DFT results

DFT (LDA) predicts that trigonal selenium in P3₂21, trigonal has a unit cell volume of 69.12 Å³, a number of atoms in the cell of 3 and a volume per atom of 23.04 Å³.
hybrid DFT (HSE06) predicts that tetragonal scheelite BiVO4 in I41/a has a volume of the unit cell of 303.7 Å³ and a number of formula units Z of 4.
DFT (r2SCAN) gives Sn₆GeO₈ in P6₃mc, hexagonal a unit cell volume of 579.9 Å³ and a number of formula units Z of 2.
DFT-PBEsol predicts that Ga₃AlP₃Sb in P3m1, trigonal has a unit cell volume (8 atoms) of 177.6 Å³ and a volume per atom of 22.21 Å³.
r2SCAN+U predicts that VO2 in I4/mmm has a conventional cell volume of 222.8 Å³ and a number of formula units Z of 4.
HISS predicts that Pd₂InTi in P4/mmm, tetragonal has a volume of the unit cell (Z = 1) of 66.09 Å³.
DFT-PBEsol gives MnS2 in Fd-3m a volume of the unit cell of 813.8 Å³, a number of formula units Z of 16 and a volume per atom of 16.95 Å³.
DFT-PBEsol predicts that Sr₂NbTiO₆ in P4/mmm, tetragonal has a unit cell volume (10 atoms) of 124.1 Å³ and a volume per atom of 12.41 Å³.
PET-OMAD-S (machine-learned potential) predicts that Hg2SSe in P-4m2 has a unit cell volume (4 atoms) of 108.1 Å³ and a volume per atom of 27.03 Å³.
DFT (r2SCAN) predicts that AcCo2Ge2 in I4/mmm has a volume of the conventional unit cell (10 atoms) of 185.7 Å³.
BLYP gives perovskite KCuF3 in I4/mcm a conventional cell volume of 295.2 Å³, a number of formula units Z of 4 and a volume per atom of 14.76 Å³.
DFT (LDA) gives Ga3AsSb2 in I-4m2 a unit-cell volume (Z = 2) of 309.8 Å³.